Task: estimate the WC result for InAlS2 (P-1, #2).
Answer: computed Eg 0.36 eV

Q: What does HSE give for Zr2Ir3Cd2 (R-3m, #166) (+2.4% uniaxial strain along [1-100])?
A: The computed Eg is 0.00 eV.

Task: estimate the HSE result for BaFe2GeN2 (P2_1/m, #11).
Answer: computed Eg 0.19 eV

Task: estimate the HISS+SOC result for PtCd (P4/nmm).
Answer: computed Eg 0.00 eV

Q: What does HSE give for HgInF6 (P-1, #2)?
A: The computed Eg is 1.73 eV.

Task: estimate the HSE result for Rb3Ag2AuCl6 (C2/m, #12) (on the lattice of K3Ag2AuCl6).
Answer: computed Eg 4.91 eV

Task: estimate the r²SCAN+rVV10 result for Cu2HgSiTe2Se2 (C2, #5).
Answer: computed Eg 0.23 eV

Q: What does r²SCAN-L give for UCo5Si3 (P4/mmm, #123) (+0.75% biaxial strain in the (001) plane)?
A: The computed Eg is 0.00 eV.

Q: What does RS-DDH give for CaMg2S3 (P-3m1)?
A: The computed Eg is 4.12 eV.

Task: estimate the HISS+SOC result for K2CdSnS4 (I-4) (at 0.5 GPa).
Answer: computed Eg 3.37 eV
As measured, K2CdSnS4 (monoclinic) at ambient pressure has a band gap of 2.2 eV.

Task: estimate the GGA-PBEsol result for PbHg3S2Te2 (Amm2, #38).
Answer: computed Eg 0.30 eV

Q: What does r²SCAN give for LaZrAs(001) (P4/nmm, #129) (8.2 Å film)?
A: The computed Eg is 0.00 eV.

Q: What does HSE give for UPSe (P4/nmm, #129)?
A: The computed Eg is 0.00 eV.

Task: estimate the HSE result for Sr2FeAs2O6 (C2/m, #12).
Answer: computed Eg 3.26 eV

Task: estimate the HSEsol+SOC result for Ca4LaY3Ir4Zn4 (C2, #5).
Answer: computed Eg 0.00 eV

Q: What does HSE give for Y2(CO3)3 (yttrium carbonate) (I2_13, #199)?
A: The computed Eg is 7.73 eV.

Task: estimate the HSE result for Na3RhF6 (Fm-3m, #225).
Answer: computed Eg 4.64 eV

Q: What does PBE0-1/3 give for Li4CdN2 (C2/m, #12) (+2.4% biaxial strain in the (0001) plane, other dimensions held)?
A: The computed Eg is 2.83 eV.

Task: estimate the HSE result for Sc4In2O9 (P-3c1, #165).
Answer: computed Eg 5.36 eV

Task: estimate the HSE result for Sc2In2N (R-3m, #166).
Answer: computed Eg 0.00 eV

Q: What does GW (G0W0@PBEsol) give for Ga2AlPAs2 (Imm2, #44)?
A: The computed Eg is 1.92 eV.

Q: What does r²SCAN give for Ti3Cu2O (P4_132, #213)?
A: The computed Eg is 0.00 eV.

Task: estimate the r²SCAN result for the (110) surface of La2IrPd (P4/mmm) (10.1 Å film).
Answer: computed Eg 0.00 eV

Q: What does rVV10 give for Hf2Zr4CoSn2 (Amm2, #38)?
A: The computed Eg is 0.00 eV.

Q: What does HSE give for Li2BaAsH (Cmcm, #63)?
A: The computed Eg is 1.73 eV.

Q: What does HSE give for Ba2InZrTe5 (Cmc2_1, #36)?
A: The computed Eg is 0.20 eV.

Task: estimate the HSE result for Ca4Cu8SiGeAs6 (I-42m, #121).
Answer: computed Eg 0.00 eV

Q: What does HSE give for Sc6Zr2Ag(10-10) (P-62m, #189) (7.3 Å film)?
A: The computed Eg is 0.00 eV.

Q: What does HSE give for BaSr2SbN (P4/mmm, #123)?
A: The computed Eg is 0.40 eV.

Task: estimate the r²SCAN+D3(BJ) result for TiMoReS6 (Cm) (at 4.5 GPa).
Answer: computed Eg 0.00 eV

Q: What does HSE give for Na3Ba3AsP2 (P-62m, #189)?
A: The computed Eg is 1.54 eV.

Task: estimate the HSE result for Na2MgCl4 (Pbam).
Answer: computed Eg 6.48 eV